DFT results

Crystal	Symmetry	observed	Functional	Strongest Raman line [cm-1]	Strongest Raman line percent of area	Strongest Raman line efficiency [×10⁻⁹ per cm per sr]	Total Raman efficiency [×10⁻⁹ per cm per sr]	Mean electronic permittivity
Bi4 Ca1 S7	Cm	-	r2SCAN+rVV10 and r2SCAN	82	16	5000	30000	10.12
Al1 Ba1 Ga1 Te4	P4/nbm	-	r2SCAN+rVV10 and r2SCAN	125	33	7100	21000	6.85
stibnite Sb2S3	Pnma	electronic permittivity = 7.2 (orthorhombic, in the basal plane)	r2SCAN+rVV10 and r2SCAN	285	16	13000	80000	11.17
Ga2 Ge2 O7	P2$_1$/c	-	r²SCAN	350	20	64	320	3.35
wurtz-stannite AgCd$_2$GaSe$_4$	-	-	r2SCAN+rVV10 and r2SCAN	152	43	1600	3700	6.86
As1 P3 Sn2 Zn2	C2	-	r²SCAN	223	21	4000	20000	11.18
In2Te3	I41md	-	r2SCAN+rVV10 and r2SCAN	121	66	6900	10000	6.59
Y6MoO12	R-3	-	r²SCAN	761	47	630	1300	4.46
Cu2MgO4	I41/a	-	r²SCAN	532	60	10000	16000	9.08
Au2 Ca1 Ge1 S2 Se2	C2	-	r2SCAN+rVV10 and r2SCAN	238	37	3500	9500	6.69
ordered Mg$_{0.5}$Zn$_{0.5}$Se	Pmn2$_1$	-	r2SCAN+rVV10 and r2SCAN	81	26	22	85	5.19